The (111) face of barium dicarbide [No. 15] (terminated by C over Ba) was studied in r2SCAN, where its Δz of surface C (positive away from the slab center) equals -0.29 Å.
Within r2SCAN+rVV10, the (010) face of Bi3Zn2Ca2 [No. 12] (terminated by Bi3Zn2Ca2 over Bi3Zn2Ca2) is found to have a Δz of surface Bi (positive away from the slab center) of 0.22 Å.
Within r2SCAN, the (001) face of thallous tetrafluoroborate [No. 62] (terminated by F over F and Tl) is found to have a Δz of surface F (positive away from the slab center) of -0.06 Å.
The (010) face of ν-samarium orthoborate (terminated by O over O and SmB) was studied in r2SCAN, where its Δz of surface O (positive away from the slab center) equals -0.05 Å.
The (131) face of CaSr5Se6 [No. 12] (terminated by CaSr5Se6 over CaSr5Se6) was studied in r2SCAN+rVV10, where its Δz of surface Se (positive away from the slab center) equals 0.02 Å, its Δz of surface Sr (positive away from the slab center) equals -0.05 Å and its Δz of surface Ca (positive away from the slab center) equals -0.17 Å.
The (010) face of Y3Si4 [No. 63] (terminated by half a layer of Si over Y) was studied in r2SCAN, where its Δz of surface Si (positive away from the slab center) equals -0.53 Å.
The (11-2) face of La6P3SeS2 [No. 12] (terminated by La6P3SeS2 over La6P3SeS2) was studied in r2SCAN+rVV10, where its Δz of surface La (positive away from the slab center) equals -0.13 Å, its Δz of surface P (positive away from the slab center) equals 0.01 Å, its Δz of surface S (positive away from the slab center) equals 0.00 Å and its Δz of surface Se (positive away from the slab center) equals 0.17 Å.
Within r2SCAN, the (10-10) face of Pb3NiLa5 [No. 193] (terminated by Pb over La) is found to have a Δz of surface Pb (positive away from the slab center) of -0.26 Å.